First-principles data

PET-OMat-S (machine-learned potential) run on GeSiO4 [Cmmm] finished: cell volume V = 106.4 Å³, number of formula units Z = 2
GGA-PBEsol run on SrCaGaSbO6 [I-4] finished: cell volume V (20 atoms) = 236.7 Å³
HSE run on VCr5Pd2 [P-4m2] finished: cell volume V = 99.64 Å³, number of atoms in the cell = 8
r2SCAN+rVV10 run on K2NaHoCl6 [P21/c] finished: cell volume V (Z = 2) = 544.4 Å³
PET-OMAD-S+D3(BJ) (machine-learned potential) run on 1T-HfS2 [P-3m1] finished: cell volume V (3 atoms) = 60.76 Å³
r²SCAN run on Y3AgO6 [P-1] finished: cell volume V = 134.9 Å³, number of formula units Z = 1
rSCAN run on RbNbO3 [P4mm] (remark: doubtful: it relaxed to a cell whose proportions differ from the given one's by over 8%) finished: cell volume V (Z = 1) = 81.08 Å³
r²SCAN run on H-phase Ti2CS finished: cell volume V (Z = 2) = 99.97 Å³
r2SCAN+rVV10 run on RbSc5Te8 [C2/m] finished: cell volume V = 878.6 Å³, number of atoms in the cell = 28
GGA-PBE run on Heusler TiCo2Mn [Fm-3m] finished: cell volume V = 199.1 Å³, number of formula units Z = 4
SevenNet-l3i5 (machine-learned potential) run on ScLuF6 [P2/m] finished: cell volume V (Z = 1) = 105.3 Å³
MACE-MPA-0 (machine-learned potential) run on Al5PAs4 [Cm] finished: cell volume V = 456.2 Å³, number of formula units Z = 2
r2SCAN+rVV10 run on CsAgPoTe [P4/nmm] finished: cell volume V (Z = 2) = 293.1 Å³
GGA-PBEsol run on SrSc2SnO6 [R3] finished: cell volume V (hexagonal axes, Z = 3) = 380.8 Å³
r²SCAN run on Ge2Si3 [Imma] finished: cell volume V = 421.2 Å³, number of formula units Z = 4, volume per atom = 21.06 Å³
r²SCAN run on Ta3Nb6H5O7 [P4/mmm] finished: cell volume V = 225.8 Å³, number of atoms in the cell = 21, volume per atom = 10.75 Å³
r²SCAN run on Y3ScMg6 [P21/m] finished: cell volume V (Z = 2) = 515.4 Å³, volume per atom = 25.77 Å³
GGA-PBEsol run on Ag2ZnCl4 [I-4] finished: cell volume V = 348.0 Å³, number of formula units Z = 2
GGA-PBEsol run on Pb2Ti3O8 [C2/m] finished: cell volume V (Z = 2) = 351.6 Å³
MACE-MPA-0 (machine-learned potential) run on Co3Ag7 [C2/m] finished: cell volume V (Z = 2) = 323.6 Å³, volume per atom = 16.18 Å³
PET-OMAD-S (machine-learned potential) run on AlNbO4 [P21212] finished: cell volume V = 121.9 Å³, number of formula units Z = 2, volume per atom = 10.16 Å³
GGA-PBEsol run on InGaSb2 [P3m1] finished: cell volume V = 125.5 Å³, number of formula units Z = 1
vdW-DF-C09 run on Li2Mg [I4/mmm] finished: cell volume V (Z = 2) = 121.0 Å³, volume per atom = 20.17 Å³
r²SCAN run on Ag2CuNTe4 [I-4] finished: cell volume V = 405.6 Å³, number of formula units Z = 2, volume per atom = 25.35 Å³
GGA-PBE run on B1 CdS finished: cell volume V = 166.4 Å³, number of formula units Z = 4
HISS+SOC run on ScHfRuNi [F-43m] finished: cell volume V (Z = 4) = 257.4 Å³
r²SCAN run on Ti2NiCu3Al2 [Pn-3m] finished: cell volume V (16 atoms) = 209.6 Å³
r2SCANh run on Li4CuAlSe4 [P-42m] finished: cell volume V = 195.2 Å³, number of atoms in the cell = 10, volume per atom = 19.52 Å³
GGA-PBEsol run on GaAl3P3N [Pmm2] finished: cell volume V (Z = 1) = 138.1 Å³
PBE+D3(BJ) run on AgAlTe2 [Amm2] finished: cell volume V = 208.5 Å³, number of formula units Z = 2
r2SCAN+U run on Ag2V2O7 [P-1] finished: cell volume V = 308.9 Å³, number of formula units Z = 2, volume per atom = 14.04 Å³
BLYP run on MgIn2S4 [P-42m] finished: cell volume V (Z = 1) = 192.8 Å³